Computed values

r2SCAN run on Zr2Ni6Cu (C2/m) finished: zirconium 4d occupation number per atom = 3.2, band center ε_4d − E_F of occupied Zr states = -2.69 eV, nickel 3d occupation number per atom = 8.9, band center ε_3d − E_F of occupied Ni states = -1.92 eV, copper 3d occupation number per atom = 9.7, band center ε_3d − E_F of occupied Cu states = -3.62 eV
r2SCAN run on HoAuSn (P63mc) finished: tin 5p occupation number per atom = 3.2, band center ε_5p − E_F of occupied Sn states = -3.36 eV
r2SCAN+rVV10 run on Cs2ZnTe2 (Ibam) finished: cesium 5p occupation number per atom = 6.0, occupied Cs 5p band centre relative to the VBM = -8.45 eV, zinc 3d occupation number per atom = 10, occupied Zn 3d band centre relative to the VBM = -6.29 eV, tellurium 5s occupation number per atom = 1.9, occupied Te 5s band centre relative to the VBM = -9.92 eV
r2SCAN+rVV10 run on K2Rh2USe6 (C2/m) finished: potassium 3p occupation number per atom = 6.0, occupied K 3p band centre relative to the VBM = -14.70 eV, rhodium 4d occupation number per atom = 7.9, occupied Rh 4d band centre relative to the VBM = -2.75 eV, uranium 6d occupation number per atom = 2.4, uranium 5f occupation number per atom = 3.0
r2SCAN+rVV10 run on SrPb5S6 (C2/m) finished: lead 6s occupation number per atom = 1.9, occupied Pb 6s band centre relative to the VBM = -7.09 eV, lead 6p occupation number per atom = 1.5, sulfur 3p occupation number per atom = 4.8, occupied S 3p band centre relative to the VBM = -2.34 eV
r2SCAN run on Sc6SbTe2 (Pnma) finished: tellurium 5s occupation number per atom = 1.7, band center ε_5s − E_F of occupied Te states = -12.68 eV, tellurium 5p occupation number per atom = 4.6, band center ε_5p − E_F of occupied Te states = -4.40 eV
r2SCAN run on Ca2Ni3PdAs4 (P-4m2) finished: arsenic 4p occupation number per atom = 4.0, band center ε_4p − E_F of occupied As states = -3.94 eV
r2SCAN+rVV10 run on C2H6MnO6P2 (P-1) finished: phosphorus 3p occupation number per atom = 1.2, occupied P 3p band centre relative to the VBM = -6.98 eV, oxygen 2p occupation number per atom = 5.0, occupied O 2p band centre relative to the VBM = -5.00 eV
r2SCAN run on CoRuIr2 (I4/mmm) finished: cobalt 3d occupation number per atom = 7.7, band center ε_3d − E_F of occupied Co states = -2.56 eV, ruthenium 4d occupation number per atom = 7.2, band center ε_4d − E_F of occupied Ru states = -3.20 eV, iridium 5d occupation number per atom = 7.9, band center ε_5d − E_F of occupied Ir states = -3.69 eV
r2SCAN+U run on Mg2FePtO6 (R3) finished: iron 3d occupation number per atom = 5.6, band center ε_3d − E_F of occupied Fe states = -6.06 eV, platinum 5d occupation number per atom = 7.4, band center ε_5d − E_F of occupied Pt states = -4.14 eV, oxygen 2p occupation number per atom = 5.1, band center ε_2p − E_F of occupied O states = -3.20 eV
r2SCAN+rVV10 run on Na3SrEu2BiSb2 (Amm2) finished: europium 5d occupation number per atom = 1.4, europium 4f occupation number per atom = 7.0, occupied Eu 4f band centre relative to the VBM = -0.20 eV, bismuth 6s occupation number per atom = 1.7, occupied Bi 6s band centre relative to the VBM = -10.71 eV, bismuth 6p occupation number per atom = 4.5
r2SCAN run on BiZnF5 (C2/c) finished: bismuth 6s occupation number per atom = 1.9, occupied Bi 6s band centre relative to the VBM = -7.51 eV, bismuth 6p occupation number per atom = 0.9, occupied Bi 6p band centre relative to the VBM = -4.49 eV, zinc 3d occupation number per atom = 9.9, occupied Zn 3d band centre relative to the VBM = -3.44 eV
r2SCAN run on ZrCoC (P-62m) finished: zirconium 4d occupation number per atom = 3.0, band center ε_4d − E_F of occupied Zr states = -3.52 eV, cobalt 3d occupation number per atom = 7.8, band center ε_3d − E_F of occupied Co states = -2.50 eV, carbon 2p occupation number per atom = 3.4, band center ε_2p − E_F of occupied C states = -4.14 eV
r2SCAN run on YBiO4 (P2/c) finished: oxygen 2p occupation number per atom = 4.9, occupied O 2p band centre relative to the VBM = -1.88 eV
r2SCAN run on CaPd3S4 (Pm-3n) finished: palladium 4d occupation number per atom = 8.9, band center ε_4d − E_F of occupied Pd states = -2.56 eV, sulfur 3p occupation number per atom = 4.7, band center ε_3p − E_F of occupied S states = -3.13 eV
r2SCAN+U run on nickel orthophosphate (Ni3(PO4)2) (Cmce) finished: nickel 3d occupation number per atom = 8.2, occupied Ni 3d band centre relative to the VBM = -2.70 eV, phosphorus 3p occupation number per atom = 1.0, occupied P 3p band centre relative to the VBM = -5.74 eV, oxygen 2p occupation number per atom = 5.1, occupied O 2p band centre relative to the VBM = -3.47 eV
r2SCAN run on MnNi4Ir (Cmmm) finished: manganese 3d occupation number per atom = 5.6, band center ε_3d − E_F of occupied Mn states = -2.61 eV, nickel 3d occupation number per atom = 8.8, band center ε_3d − E_F of occupied Ni states = -2.10 eV, iridium 5d occupation number per atom = 8.1, band center ε_5d − E_F of occupied Ir states = -3.14 eV
r2SCAN run on Rb3Ca2H7 (I4/mmm) finished: rubidium 4p occupation number per atom = 6.0, occupied Rb 4p band centre relative to the VBM = -10.00 eV, hydrogen 1s occupation number per atom = 1.6, occupied H 1s band centre relative to the VBM = -0.59 eV
r2SCAN run on Mo4Mn2Zn3C3 (C2/c) finished: carbon 2p occupation number per atom = 3.2, band center ε_2p − E_F of occupied C states = -5.46 eV
r2SCAN+rVV10 run on magnesium indium telluride (MgIn2Te4) (R-3m) finished: indium 5s occupation number per atom = 1.1, occupied In 5s band centre relative to the VBM = -6.20 eV, indium 5p occupation number per atom = 1.7, tellurium 5s occupation number per atom = 1.8, occupied Te 5s band centre relative to the VBM = -10.86 eV, tellurium 5p occupation number per atom = 4.6
r2SCAN run on TaVGeC (P-6m2) finished: germanium 4p occupation number per atom = 2.8, band center ε_4p − E_F of occupied Ge states = -3.69 eV, carbon 2p occupation number per atom = 3.3, band center ε_2p − E_F of occupied C states = -4.93 eV
r2SCAN+U run on Mn3Cr2Sn(PO4)6 (P1) finished: manganese 3d occupation number per atom = 5.0, occupied Mn 3d band centre relative to the VBM = -3.66 eV, chromium 3d occupation number per atom = 4.0, occupied Cr 3d band centre relative to the VBM = -4.07 eV, tin 5s occupation number per atom = 0.6, occupied Sn 5s band centre relative to the VBM = -10.04 eV
r2SCAN run on ScCo5Ga7 (Imm2) finished: scandium 3d occupation number per atom = 1.9, band center ε_3d − E_F of occupied Sc states = -2.27 eV, cobalt 3d occupation number per atom = 7.9, band center ε_3d − E_F of occupied Co states = -2.35 eV, gallium 4s occupation number per atom = 1.1, band center ε_4s − E_F of occupied Ga states = -7.03 eV
r2SCAN run on V6Ga5 (P6_3/mmc) finished: vanadium 3d occupation number per atom = 3.9, band center ε_3d − E_F of occupied V states = -1.51 eV, gallium 4s occupation number per atom = 1.2, band center ε_4s − E_F of occupied Ga states = -6.61 eV, gallium 4p occupation number per atom = 2.4, band center ε_4p − E_F of occupied Ga states = -2.93 eV